Calculated properties

Compound  Symmetry  Case  Theory  Result
Ga3O3(PO4)  R3m  Al on Ga's site, in the growth that favours it most  r2SCAN with HSE06 band edges  energy of formation for net charge +2 with the electron chemical potential at the VBM -0.10 eV
Sb2S3  C2/m  hydrogen interstitial defect  HSE06  (+1/−1) level relative to the valence band maximum 1.24 eV; (+1/−1) level's depth below the conduction band minimum 0.36 eV
ordered YbIn1.5Ga0.5  P3m1  -  r2SCAN  real part of the dielectric constant at a wavelength of 633 nm 26; absorptive part ε2 of the complex permittivity for 633 nm light 42
Ca2AgGaSe4 (calcium silver gallium selenide)  I-42m  -  LDA  hole effective mass (harmonic mean over directions) 2.037 mₑ